Computed values

crystal	space group	method	magnetic moment [μB per formula unit]
B3As2P	Cc	HSE06+D3	0.00